Task: estimate the r2SCAN meta-GGA result for ErOs2Si2 in I4/mmm, No. 139.
Answer: elastic constant (C11) 302 GPa, elastic constant (C12) 113 GPa, elastic constant (C13) 138 GPa, elastic constant (C33) 275 GPa, elastic constant (C44) 87.5 GPa and elastic constant (C66) 119 GPa

Q: What does r2SCAN+rVV10 give for SrCa2Te3 in P-3m1?
A: The bulk modulus is 40 GPa.